Calculated properties

1. CrCo5 (space group #8): r²SCAN unit-cell volume (12 atoms) 130.7 Å³
2. Ca2CdAsSb (space group #36): r²SCAN unit-cell volume (Z = 4) 561.4 Å³
3. VPd6Cu (space group #123): r²SCAN conventional cell volume (8 atoms) 114.4 Å³, volume per atom 14.30 Å³
4. La2TaMoN5 (space group #4): r²SCAN unit cell volume (18 atoms) 256.7 Å³
5. Na (space group P63/mmc): LDA volume of the unit cell (2 atoms) 66.82 Å³, volume per atom 33.41 Å³
6. Zn2HfO4 (space group #74): SevenNet-l3i5+D3(BJ) (machine-learned potential) unit cell volume 332.7 Å³, number of atoms in the cell 28
7. monoclinic arsenic telluride: r²SCAN+D4 unit cell volume 591.2 Å³, number of formula units Z 4, volume per atom 29.56 Å³
8. Cs2HfF4Cl2 (space group C2/m): TM (remark: doubtful: it relaxed to a cell whose proportions differ from the given one's by over 8%) unit-cell volume (18 atoms) 416.6 Å³
9. ScZn2Ga (space group Pnma): r²SCAN unit cell volume (16 atoms) 261.3 Å³
10. Sc6WO12 (space group #148): r²SCAN unit cell volume (hexagonal axes, 57 atoms) 645.2 Å³
11. CrTi2O5 (space group #2): r²SCAN+U unit cell volume (Z = 2) 168.8 Å³, volume per atom 10.55 Å³
12. ErNi2Ge2 (space group #139): r²SCAN unit cell volume 156.1 Å³, number of formula units Z 2